Calculated properties

At the r2SCAN with HSE06 band edges level, Cl on the O site (Cl_O) in 2H-barium nickelate (in the growth that favours it most) (remark: further charges may be stable) shows a defect formation energy at mid-gap of 1.93 eV.

At the r2SCAN with HSE06 band edges level, F on O's site in K2UO4 in I4/mmm (site 4e at 0 0 0.15, in the growth that favours it most) shows a defect formation energy at mid-gap of 0.11 eV.

At the r2SCAN with HSE06 band edges level, a vacancy on the Se sublattice (V_Se) in zinc(II) selenide (ZnSe) (in the growth that favours it most) (remark: further charges may be stable) shows a defect formation energy at mid-gap of 1.95 eV.

According to r2SCAN with HSE06 band edges, N on S's site in Cu2ZnSnSeS3 in P1 (site 1a at 0.11 0.65 0.74, in the growth that favours it most) (remark: further charges may be stable) has a defect formation energy at mid-gap of 2.65 eV.

According to r2SCAN+rVV10 with HSE06 band edges, Li on the Cd site (Li_Cd) in ordered Cd0.5Zn0.5Se in Cm (site 2a at 0 0 0, in the growth that favours it most) has a defect formation energy at mid-gap of 0.14 eV.

According to r2SCAN+rVV10 with HSE06 band edges, a S antisite on the Se site (S_Se) in tungsten sulfoselenide (WSeS) in P-6m2 (in the growth that favours it most) has a defect formation energy at mid-gap of -0.08 eV.

At the r2SCAN+rVV10 with HSE06 band edges level, Ge vacancy in Cd2Ge2As3P in C2 (in the growth that favours it most) shows a defect formation energy at mid-gap of 1.44 eV.

According to r2SCAN with HSE06 band edges, a native N interstitial (N_i) in ordered Ga0.75Al0.25N in P-43m (in the growth that favours it most) (remark: further charges may be stable) has a defect formation energy at mid-gap of 5.54 eV.